We ran r2SCAN+U on RhFe2Sr3O9 (P4/mmm) and found that its stiffness coefficient c11 is 298 GPa, its stiffness coefficient c12 is 105 GPa, its stiffness coefficient c13 is 99.7 GPa, its stiffness coefficient c33 is 264 GPa, its stiffness coefficient c44 is 95.6 GPa and its stiffness coefficient c66 is 100 GPa.
We ran DFT (r2SCAN) on Au2LaAs2 (I4/mmm) and found that its mean net atomic charge of La from Bader analysis is 1.63 e, its mean net atomic charge of Au from Bader analysis is -0.29 e and its mean net atomic charge of As from Bader analysis is -0.52 e.
We ran DFT (r2SCAN) on Ag2ScNaCl6 (R3) and found that its volume per atom is 23.8 Å3/atom.
We ran DFT (r2SCAN) on CaDy3Ni6P6O2 (Pmma) and found that its mass density is 6.93 g/cm^3, its E_hull (compound itself excluded from the hull) is 102 meV per atom and its Fermi-level density of states is 0.52 per eV per atom.